Computed values

HSE06 gives O_{N}–Be_{Ga} in hexagonal gallium nitride (remark: shallow levels aren't counted) a q (only stable state) of 0 e. HSE06 predicts that Si_{In}–Ge_{In} in c-indium oxide (remark: shallow levels aren't counted) has a q (only stable state) of 2 e. HSE06 predicts that F_{O}–F_{O} in InGaZnO4 (IGZO) (space group P2/m) (atomically ordered alloy) (remark: shallow levels aren't counted) has a q (only stable state) of 2 e. HSE06 gives the point defect Ge_{C} in diamond (carbon) (remark: shallow levels aren't counted) a q (only stable state) of 0 e. HSE06 gives the point defect Si_{Ge} in alpha-quartz germanium dioxide (space group P3121) (remark: shallow levels aren't counted) a q (only stable state) of 0 e.